Calculated properties

FrAuSn2 [Cmcm] by DFT (r2SCAN) -> plasma frequency 2.95 eV, rms Fermi velocity 7.96 ×10⁵ m/s, resistivity times mean free path 46.2 ×10⁻¹⁶ Ω m², lowest plasma frequency 0.71 eV, highest plasma frequency 3.72 eV, resistivity times mean free path along best axis 29.6 ×10⁻¹⁶ Ω m²